Simulation summary

We ran DFT-LDA on rock-salt HfN (Fm-3m) and found that its volume of the conventional unit cell (Z = 4) is 89.20 Å³ and its volume per atom is 11.15 Å³.

When HfTaO₄ (P4/nmm) is calculated with DFT (PBEsol), the volume of the conventional unit cell (12 atoms) is 124.2 Å³.

When WMo (Cmmm) is calculated with DFT (PBE), the volume of the conventional unit cell is 63.75 Å³, the number of atoms in the cell is 4 and the volume per atom is 15.94 Å³.

When Er2Ru2Sn (C2/c) is calculated with DFT (r2SCAN), the volume of the conventional unit cell is 418.6 Å³ and the number of formula units Z is 4.

We ran MACE-MPA-0 (machine-learned potential) on SiMoN2 (R-3m) and found that its volume of the conventional unit cell (hexagonal axes) is 111.6 Å³, its number of atoms in the cell is 12 and its volume per atom is 9.301 Å³.

When K₂Li₃FeO₄ (P2₁/c) is calculated with r²SCAN+U, the volume of the conventional unit cell (Z = 4) is 496.0 Å³ and the volume per atom is 12.40 Å³.

We ran DFT (r2SCAN) on Ca₂CoRu₃Si₄ (P4̄m2) and found that its volume of the conventional unit cell is 163.8 Å³ and its number of atoms in the cell is 10.

We ran DFT-LDA on Au2GeSe2Te (Imm2) and found that its volume of the conventional unit cell (Z = 2) is 310.1 Å³.